Computed values

[r²SCAN+rVV10] Pt(001) on PdCoO2(01−11) (delafossite structure): work of separation = 2.37 J/m², work of adhesion (at most twice the metal's surface energy) = 2.37 J/m², contact angle = 93 degrees, spacing = 1.41 Å
[r²SCAN+rVV10] Th3Sb4(110) grown on BeS(110): work of separation = 0.790 J/m², shortest distance across = 2.40 Å, interface dipole = 0.0402 eV
[r²SCAN+rVV10] P-3m1 CaMg2Sb2(10-11) on P42/mnm MgF2(101): work of separation = 0.65 J/m², shortest distance across = 2.03 Å, interface dipole = 0.43 eV
[r²SCAN+rVV10] Ni(001) bonded to zinc blende-structured SiC(110) (remark: this method failed its lab check): work of separation = 3.91 J/m², work of adhesion (at most twice the metal's surface energy) = 3.91 J/m², contact angle = 70 degrees; vs experiment: Ni on SiC: work of adhesion 1.936 J/m² (ceramic, 1773 K, liquid metal with 33.6 at% Si, hot-pressed SiC with B4C, sessile drop contact angle)
[r²SCAN+rVV10] Ti6Ge5(110) grown on NiAs(10-10): work of separation = 2.38 J/m², shortest distance across = 2.33 Å, contact potential = -0.40 eV
[r²SCAN+rVV10] P-62m Pd2Si(0001) on P-3m1 MgO2H2(0001) (remark: this method failed a lab check: work of separation): work of separation = 0.473 J/m²
[r²SCAN+rVV10] CuInSe2(110) grown on BaZnF4(010): work of separation = 0.57 J/m², shortest distance across = 2.25 Å, interface dipole = 0.93 eV
[r²SCAN+rVV10] NiB(110) grown on LaCuO2(01-12) (remark: this method failed a lab check: work of separation): work of separation = 1.74 J/m²
[r²SCAN+rVV10] perovskite CaSnO3(100) grown on SiC(110) (F-43m): work of separation = 3.60 J/m², shortest distance across = 1.66 Å, interface dipole = -0.796 eV
[r²SCAN+rVV10] Cs2ZrCl6(110) grown on InP(110): work of separation = 0.134 J/m², shortest distance across = 3.02 Å, interface dipole = -0.361 eV
[r²SCAN+rVV10] HfMo2(111) grown on Ti(0001): work of separation = 5.93 J/m², shortest distance across = 2.77 Å, contact potential = 0.297 eV
[r²SCAN+rVV10] cubic CdSe(110) grown on CuInS2(110): work of separation = 0.50 J/m², shortest distance across = 2.62 Å, interface dipole = -0.14 eV
[r²SCAN+rVV10] MoSe2(0001) grown on Cu2HgSiTe4(110): work of separation = 0.225 J/m², shortest distance across = 2.45 Å, interface dipole = -0.449 eV
[r²SCAN+rVV10] Ca(110) grown on RuSb2(110) (remark: this method failed a lab check: work of separation): work of separation = 2.35 J/m²
[r²SCAN+rVV10] Os(0001) on YTaO4(010) (M′-fergusonite structure) (remark: this method failed a lab check: a work of adhesion's change between two substrates): work of separation = 0.85 J/m², work of adhesion (at most twice the metal's surface energy) = 0.85 J/m², contact angle = 140 degrees
[r²SCAN+rVV10] Y2SiO5(10-1) grown on InSe(0001) (P-6m2): work of separation = 0.270 J/m², shortest distance across = 2.97 Å, interface dipole = 0.193 eV
[r²SCAN+rVV10] CrGeTe3(0001) grown on trigonal La2O3(0001): work of separation = 0.43 J/m², shortest distance across = 3.36 Å, interface dipole = -0.10 eV
[r²SCAN+rVV10] Pd(111) bonded to CaO(110) (remark: this method failed a lab check: a work of adhesion's change between two substrates): work of separation = 1.78 J/m², work of adhesion (at most twice the metal's surface energy) = 1.78 J/m², contact angle = 93 degrees
[r²SCAN+rVV10] Nb2GaC(0001) grown on fcc Co(111): work of separation = 4.89 J/m², shortest distance across = 2.47 Å, contact potential = -0.438 eV
[r²SCAN+rVV10] HfC(100) grown on Hf(0001), lattice match 2: work of separation = 3.20 J/m², shortest distance across = 2.30 Å, contact potential = -0.429 eV
[r²SCAN+rVV10] Sr2PdO3(001) grown on cubic BN(110): work of separation = 0.817 J/m², shortest distance across = 2.59 Å, interface dipole = -1.69 eV
[r²SCAN+rVV10] Ba(110) on TaC(001) (rock salt structure): work of separation = 1.33 J/m², work of adhesion (at most twice the metal's surface energy) = 0.80 J/m², contact angle = 0 degrees, spacing = 2.77 Å
[r²SCAN+rVV10] LuNbO4(010) grown on PtS(112), lattice match 2: work of separation = 0.706 J/m², shortest distance across = 2.12 Å, interface dipole = -0.637 eV
[r²SCAN+rVV10] Cr(110) grown on MgB7(010) (remark: this method failed a lab check: work of separation): work of separation = 2.66 J/m²
[r²SCAN+rVV10] I41/a NbO2(100) on Pm-3m Na3OCl(110): work of separation = 1.03 J/m², shortest distance across = 1.81 Å, interface dipole = 2.70 eV
[r²SCAN+rVV10] I4/mmm Rb2HgO2(101) on Pmn21 Cu3AsS4(010): work of separation = 0.302 J/m², shortest distance across = 3.22 Å, interface dipole = -1.67 eV
[r²SCAN+rVV10] R-3m Bi3Se4(0001) on Pnma NiSi(111): work of separation = 1.48 J/m², shortest distance across = 2.29 Å, contact potential = 0.16 eV
[r²SCAN+rVV10] MgAl2C2(10-11) grown on ZnO(10-10): work of separation = 1.83 J/m², shortest distance across = 1.81 Å, interface dipole = -0.857 eV
[r²SCAN+rVV10] Pd4S(100) grown on Mo2N(101): work of separation = 5.11 J/m², shortest distance across = 2.46 Å, contact potential = 1.16 eV
[r²SCAN+rVV10] Pb2O3(100) grown on SrCN2(01-12): work of separation = 0.835 J/m², shortest distance across = 2.55 Å, interface dipole = 0.233 eV
[r²SCAN+rVV10] P63/mmc Sr(0001) on Fd-3m ZrMo2(100): work of separation = 2.08 J/m², shortest distance across = 3.21 Å, contact potential = -1.13 eV
[r²SCAN+rVV10] BaTe(100) grown on Ga2AsP(001) [zincblende (100)]: work of separation = 0.54 J/m², shortest distance across = 2.71 Å, interface dipole = -1.14 eV